First-principles data

P-43m Cu₃TaSe₄ (110) covered by Pm-3m AuZn (110) | r²SCAN+rVV10 | shortest interatomic distance across the interface: 2.54 Å | interface dipole Δ: 0.63 eV
BaZnGaF₇ in P2₁/c, Hᵢ | r²SCAN with HSE06 band edges | charge-state transition level (+/-) referenced to the VBM: 5.55 eV | charge-state transition level (+/-) under the CBM: 1.86 eV
CoRh₃Ir₄ in C2/m | r2SCAN meta-GGA | E_f: 0.0 eV/atom
Ni₃Cu₅ in P4mm | MS-PBEl (remark: doubtful: it includes the strain energy of another functional's geometry) | E_f: 0.0 eV/atom
farringtonite-type Co3(PO4)2 in P21/c | r²SCAN+U | 1D u_rms(Co) at 0 K: 0.043 Å | 1D u_rms(P) at 0 K: 0.040 Å | 1D u_rms(O) at 0 K: 0.058 Å
MgCd₇Te₈ in F-43m, n-type conduction | r²SCAN + spin-orbit coupling | 600 K Seebeck coefficient when doped to 1e+18 carriers per cubic centimeter: -302 uV/K | 600 K Seebeck coefficient when doped to 1e+19 carriers per cubic centimeter: -130 uV/K | 600 K Seebeck coefficient when doped to 1e+20 carriers per cubic centimeter: -42 uV/K
Pnma SrSnO3(010) on P-4m2 AlInP2(001) [zincblende (100)], fit 3 | r²SCAN+rVV10 | work of separation per unit area: 1.55 J/m^2 | shortest interatomic distance across the interface: 2.18 Å | interface dipole Δ: -0.0511 eV
AgCuInGaTe₄ in I-4, Mg_Ga, in the growth that favours it most | r²SCAN+rVV10 with HSE06 band edges | formation energy with the Fermi level at midgap: 0.18 eV